Q: What does DFT (r2SCAN) give for CaLaGa$_{3}$S$_{7}$ (P2$_{1}$)?
A: The maximum phonon wavenumber is 437 cm^-1, the highest zone-centre LO frequency is 432 cm^-1, the ⟨ω$_{ph}$⟩ is 207 cm^-1, the θ$_{D}$ (from mean phonon frequency) is 397 K, the largest phonon band gap is 38 cm^-1 and the phonon zero-point energy E$_{ZP}$ is 38.5 meV/atom.

Q: What does r²SCAN+U shifted to the HSE06 gap give for CoPtF$_{6}$ (R$\bar{3}$)?
A: The ordinary refractive index at 589 nm is 1.85 and the refractive index at 589 nm for light polarized along c is 1.89.

Q: What does DFT (r2SCAN) give for Ti$_{3}$Pd$_{4}$Sb$_{4}$ (I$\bar{4}$2m)?
A: The bulk modulus K is 117 GPa.

Q: What does r²SCAN+rVV10 give for RbAlTiO$_{4}$ (P6$_{3}$)?
A: The self-trapped electron level depth is 2.08 eV, the self-trapping energy E$_{ST}$ for electrons is 0.88 eV and the Ti-centered electron polaron level depth is 2.08 eV.

Task: estimate the r²SCAN+rVV10 result for Ba$_{4}$Te$_{3}$Se (Cmmm).
Answer: E$_{f}$ -2.2 eV per atom

Q: What does DFT (r2SCAN) give for YZrCu$_{4}$ (Pmmm)?
A: The free-carrier plasma frequency is 4.57 eV, the RMS Fermi velocity is 4.52 ×10⁵ m/s, the figure of merit ρ$_{0λ}$ is 11.5 ×10⁻¹⁶ Ω m², the ħω_p,min is 4.43 eV, the largest intraband plasma frequency is 4.71 eV and the ρλ along the most favorable axis is 11.2 ×10⁻¹⁶ Ω m².

Q: What does RPA+ on r²SCAN's orbitals give for Cu$_{i}$ diffusion in zincblende CdTe (singly positive) (remark: this method missed its lab check)?
A: The barrier to long-range migration in 3D is 0.43 eV.

Q: What does DFT (r2SCAN) give for the C49 TiSi$_{2}$ (110) surface (Cmcm) (10.2 Å thin film)?
A: The E$_{vac}$ − E$_{F}$ is 3.3 eV.
In experiments on TiSi2 (Fddd), the work function is 3.95 eV.